DFT results

orthorhombic Ga$_{4}$AlAs$_{2}$Sb$_{3}$ (space group Imm2, No. 44) (-2% biaxial strain in the (100) plane) was studied in DFT-r2SCAN, where its volume equals 25.6 Å³ per atom.